Simulation summary

Ru₅Cu₃ [#38] | GGA-PBEsol | volume of the unit cell (16 atoms) 204.1 Å³
MoPt2 [Immm] | HSE | unit cell volume 89.37 Å³ | number of formula units Z 2
Pt₆CoNiSi₈ [#8] | GGA-PBE | conventional cell volume (Z = 2) 465.7 Å³
AlSbO₃ [#163] | r2SCAN+rVV10 | volume of the conventional unit cell 277.8 Å³ | number of atoms in the cell 20 | volume per atom 13.89 Å³